Simulation summary

Within HSE06, CaRhNiPb2 (I-4m2) is found to have a volume per atom of 22 Å^3/atom.

Within r2SCAN, LaCo2Cu2Ag (Cmmm) is found to have a largest local moment of 1.69 μB, a magnetization of 0.00 T, a Fermi-level spin polarization magnitude of 0.00 % and an energy of the lowest non-ferromagnetic order relative to the ferromagnetic state of -35.7 meV per magnetic atom.

trigonal Hg₂Te (P3̄m1) was studied in r2SCAN, where its bulk modulus B equals 45 GPa.

Within MACE-MPA-0+D3(BJ) (machine-learned potential), BiSbP2S2 (P1) (remark: doubtful: it relaxed to a cell whose proportions differ from the given one's by over 8%) is found to have a volume per atom of 24 Å^3/atom.